| Formula | Space group | Method | Result |
|---|---|---|---|
| Ir2Mg5Pt | P4/nmm | r2SCAN | unit cell volume 261.6 Å³; number of formula units Z 2 |
| ZnS (zinc sulphide) | R3m | LDA | volume of the conventional unit cell (hexagonal axes) 449.0 Å³; number of atoms in the cell 24 |
| Cs2MnF6 (cesium hexafluoromanganate(IV)) | P-3m1 | PBEsol | volume of the conventional unit cell 158.7 Å³; number of formula units Z 1 |
| InMoN2 | P-6m2 | r2SCAN | unit cell volume 51.48 Å³; number of formula units Z 1 |
| Eu3O4Sr | Pm-3m | r2SCAN+rVV10 | unit cell volume 129.0 Å³; number of formula units Z 1 |
| GeN4Si2 | P2_1/m | PBEsol | volume of the conventional unit cell (14 atoms) 155.1 Å³ |
| ordered Ga0.5Al0.5As | P3m1 | r2SCAN | volume of the unit cell 91.35 Å³; number of atoms in the cell 4; volume per atom 22.84 Å³ |
| NiCo2Sn2 | P3m1 | PET-OMat-S (machine-learned potential) | cell volume 78.33 Å³; number of formula units Z 1 |
| ScB7N8 | P-6m2 | PBE+D3(BJ) | volume of the conventional unit cell 158.2 Å³; number of atoms in the cell 16; volume per atom 9.886 Å³ |
| Au2GaSc | Cmcm | r2SCAN | unit cell volume 291.5 Å³; number of atoms in the cell 16 |
| LaNi5PSi2 | Cmcm | r2SCAN | cell volume V (Z = 4) 494.3 Å³ |
| AlGaIn6Te8 | Amm2 | PBE | cell volume V 1059 Å³; number of formula units Z 2 |
| GaInS2Se | Cmc2_1 | r2SCAN+rVV10 | unit-cell volume (Z = 4) 466.8 Å³; volume per atom 23.34 Å³ |
| MoSiV2 | Ama2 | r2SCAN+SOC | volume of the conventional unit cell (Z = 4) 213.6 Å³ |
| ordered ZnS0.4Te0.6 | I-4m2 | r2SCAN+rVV10 | unit cell volume 486.8 Å³; number of atoms in the cell 20 |
| SrRuO3 (SRO) | I4/mcm | PET-OMat-S (machine-learned potential) | unit cell volume (Z = 4) 248.4 Å³ |
| Sr2SeTe | P4/nmm | PET-OMAD-S (machine-learned potential) | unit cell volume 306.5 Å³; number of formula units Z 2 |
| Al2MgSrZn2 | P-3m1 | MACE-MPA-0 (machine-learned potential) | cell volume 129.9 Å³; number of formula units Z 1 |
| NbNi2Ta | Imma | HSE06 | volume of the conventional unit cell 228.1 Å³; number of formula units Z 4 |
| WOCl2 | C2/m | r2SCAN+U+rVV10 | unit cell volume (16 atoms) 317.3 Å³ |
| ScZnZr2 | Cm | r2SCAN | unit cell volume 168.0 Å³; number of atoms in the cell 8 |
| InP (indium phosphide) | - | SevenNet-0+D3(BJ) (machine-learned potential) | unit cell volume 204.2 Å³; number of formula units Z 4 |
| BaP2Ti | P4/nmm | PBEsol | cell volume 196.6 Å³; number of atoms in the cell 8 |
| PdV2 | C2/m | HSE06 | unit-cell volume (6 atoms) 81.46 Å³; volume per atom 13.58 Å³ |
| ScInN2 | C2/m | PET-MAD-S 1.6 (machine-learned potential) | cell volume 286.9 Å³; number of atoms in the cell 24 |
| BrC2N2NiRb | I4/mmm | r2SCAN | cell volume V 575.4 Å³; number of formula units Z 4 |
| Fe4GaNb | F-43m | r2SCAN | volume of the conventional unit cell 313.7 Å³; number of atoms in the cell 24 |
| Er | P63/mmc | optB86b-vdW | unit cell volume 59.28 Å³; number of atoms in the cell 2 |
| GeRh2Ti | I4/mmm | HSE06 | cell volume 111.3 Å³; number of formula units Z 2; volume per atom 13.91 Å³ |
| InY2 | P6_3/mmc | SevenNet-0 (machine-learned potential) | volume of the unit cell (Z = 2) 171.9 Å³; volume per atom 28.65 Å³ |
| GaS4Ta4Te4 | F-43m | MS1 | unit-cell volume (52 atoms) 1282 Å³ |
| Ge5Si | P2_1 | r2SCAN | conventional cell volume (12 atoms) 244.9 Å³ |